First-principles data

We ran PBEsol on C14 ZrMn2 (space group P63/mmc) and found that its unit cell volume is 165.3 Å³, its number of formula units Z is 4 and its volume per atom is 13.78 Å³.
When Cs2NaCrI6 (space group P-3m1, trigonal) is calculated with r2SCAN, the unit cell volume (Z = 1) is 436.2 Å³ and the volume per atom is 43.62 Å³.
We ran TPSS on CuCo2AlO4 (space group C2/m, monoclinic) and found that its unit cell volume (16 atoms) is 162.0 Å³.
When L12 FePd3 (space group Pm-3m) is calculated with PBEsol, the unit cell volume is 56.03 Å³ and the number of atoms in the cell is 4.
We ran PBE on V3SnO8 (space group Immm, orthorhombic) and found that its unit cell volume is 255.7 Å³, its number of atoms in the cell is 24 and its volume per atom is 10.65 Å³.
When KTaO3 (space group Cmcm) is calculated with PW91, the unit cell volume (Z = 4) is 406.8 Å³.
We ran HSE06 on SrCd3O4 (space group Pm-3m) and found that its unit cell volume is 112.0 Å³ and its number of formula units Z is 1.
We ran CHGNet 0.3.0 (machine-learned potential) on HfTaSi2O7 (space group C2, monoclinic) and found that its unit cell volume (22 atoms) is 262.6 Å³.
We ran PBEsol+D3(BJ) on Te2Se (space group C2, monoclinic) (remark: doubtful: it relaxed to a cell whose proportions differ from the given one's by over 8%) and found that its unit cell volume (6 atoms) is 162.1 Å³.
When V2CO (space group R-3m) is calculated with PET-OMat-S (machine-learned potential), the unit cell volume (hexagonal axes) is 119.5 Å³ and the number of formula units Z is 3.
When ZnSnO2 (space group Pmm2, orthorhombic) is calculated with SevenNet-l3i5+D3(BJ) (machine-learned potential), the unit cell volume is 266.1 Å³ and the number of atoms in the cell is 16.
We ran r2SCAN on TiCrRe2 (space group Fm-3m, cubic) and found that its unit cell volume (16 atoms) is 222.9 Å³.
We ran r2SCAN+rVV10 on C2H5KN3O4PS (space group P-1, triclinic) and found that its unit cell volume is 404.9 Å³ and its number of atoms in the cell is 34.
We ran MACE-MPA-0+D3(BJ) (machine-learned potential) on ordered In0.25Ga0.75Te (space group P3m1, trigonal) and found that its unit cell volume (16 atoms) is 486.1 Å³.
When Ti4CoAg (space group P4/mmm, tetragonal) is calculated with rMS-RPBEl, the unit cell volume (6 atoms) is 95.10 Å³.
When Lu2Mg3O6 (space group C2/c, monoclinic) is calculated with r2SCAN, the unit cell volume is 518.3 Å³ and the number of formula units Z is 4.
When Cs2Li2SeTe (space group P4mm) is calculated with PET-MAD-S 1.6 (machine-learned potential), the unit cell volume is 191.2 Å³, the number of formula units Z is 1 and the volume per atom is 31.87 Å³.
When Zr2WIn (space group P4/mmm, tetragonal) is calculated with PBEsol, the unit cell volume is 79.60 Å³ and the number of atoms in the cell is 4.
When L21 VRu2Ga is calculated with PET-MAD-S 1.6 (machine-learned potential), the unit cell volume is 213.9 Å³ and the number of atoms in the cell is 16.
When Pt2Ni (space group I41/amd) is calculated with MEAM (force field), the unit cell volume is 330.8 Å³, the number of formula units Z is 8 and the volume per atom is 13.78 Å³.
When TmPtAl (space group P-62m, hexagonal) is calculated with PBE, the unit cell volume is 174.0 Å³ and the number of formula units Z is 3.
We ran PET-OMat-S (machine-learned potential) on NbNi2Al (space group P4/mmm, tetragonal) and found that its unit cell volume is 52.61 Å³ and its number of atoms in the cell is 4.
We ran r2SCAN on TiCu6Ga6 (space group Immm, orthorhombic) and found that its unit cell volume (Z = 2) is 354.1 Å³.
When Nb3Ru6Mn2Fe (space group Immm) is calculated with PET-OMat-S (machine-learned potential), the unit cell volume is 358.7 Å³ and the number of formula units Z is 2.
When NiFe2Se4 (space group Cm, monoclinic) is calculated with r2SCAN, the unit cell volume is 259.0 Å³ and the number of formula units Z is 2.
When ErCuO3 (space group R-3c, rhombohedral) is calculated with PBEsol (remark: not the ground state), the unit cell volume (hexagonal axes, Z = 6) is 312.0 Å³.
We ran HSEsol on Yb6LuScO2 (space group Fm-3m, cubic) and found that its unit cell volume is 983.0 Å³ and its number of formula units Z is 4.
When Ba2ZnO3 (space group Immm) is calculated with r2SCAN0, the unit cell volume is 207.9 Å³, the number of formula units Z is 2 and the volume per atom is 17.33 Å³.
When TaAu2Al (space group P6_3/mmc, hexagonal) is calculated with PBEsol, the unit cell volume (8 atoms) is 138.1 Å³.
We ran PBEsol on hexagonal close-packed yttrium and found that its unit cell volume (2 atoms) is 62.64 Å³.
When (C2H6O)(Cl2) (space group P2_1/m, monoclinic) is calculated with r2SCAN+D4, the unit cell volume (22 atoms) is 254.5 Å³.
We ran SevenNet-l3i5 (machine-learned potential) on CoPd3Cu2Sn6 (space group P-3m1, trigonal) and found that its unit cell volume (12 atoms) is 234.4 Å³.